Computed values

r²SCAN gives HoRu2SiC in Cmcm a density of states at the Fermi level of 0.44 per eV per atom.

r²SCAN gives Mg2In8Bi in P4/mmm a density of states at the Fermi level of 0.41 per eV per atom.

r²SCAN gives Pd2Cu2Sb in R-3m a density of states at the Fermi level of 0.34 per eV per atom.

r²SCAN gives Co2RhTe6 in C2/m a density of states at the Fermi level of 0.25 per eV per atom.

r2SCAN+rVV10 predicts that In3Te4 in P-43m has a density of states at the Fermi level of 0.50 per eV per atom.

r²SCAN predicts that Zr4TiFe5 in P4/mmm has a density of states at the Fermi level of 0.87 per eV per atom.

r2SCAN+U+rVV10 predicts that RbMnSn2Br8 in P-1 has a density of states at the Fermi level of 0.16 per eV per atom.

r²SCAN gives Nd3Cu4Sn4 in Immm a density of states at the Fermi level of 0.21 per eV per atom.

r²SCAN gives Mg2In3Sn2 in P-1 a density of states at the Fermi level of 0.42 per eV per atom.

r2SCAN+rVV10 gives TiS5 in Cmcm a density of states at the Fermi level of 0.005 per eV per atom.

r²SCAN gives Ca2CoRhN2 in Pmmm a density of states at the Fermi level of 0.32 per eV per atom.

r²SCAN gives VPN3 in Amm2 a density of states at the Fermi level of 0.14 per eV per atom.

r²SCAN gives W2Cr4Al3C3 in C2/c a density of states at the Fermi level of 0.48 per eV per atom.

r²SCAN gives La4In in I4/m a density of states at the Fermi level of 1.14 per eV per atom.

r²SCAN predicts that Cu5Au4Al in P-1 has a density of states at the Fermi level of 0.29 per eV per atom.

r2SCAN+rVV10 gives Ca3Ru in Cmcm a density of states at the Fermi level of 0.56 per eV per atom.

r²SCAN predicts that Y6CoRh5 in Cmmm has a density of states at the Fermi level of 0.33 per eV per atom.

r²SCAN predicts that Y2Ru5B4 in Fmmm has a density of states at the Fermi level of 0.61 per eV per atom.

r²SCAN predicts that Ba5Pd2Sb in I4/mcm has a density of states at the Fermi level of 0.80 per eV per atom.

r2SCAN+rVV10 predicts that α-platinum dibismuthide has a density of states at the Fermi level of 0.23 per eV per atom.

r²SCAN predicts that La6CoIrSn2 in C2/m has a density of states at the Fermi level of 0.62 per eV per atom.

r²SCAN gives face-centered cubic protactinium metal a density of states at the Fermi level of 1.51 per eV per atom.

r²SCAN predicts that YSc2Ag in Pnma has a density of states at the Fermi level of 0.78 per eV per atom.

r²SCAN gives CrMn2CoN in P4/mmm a density of states at the Fermi level of 0.50 per eV per atom.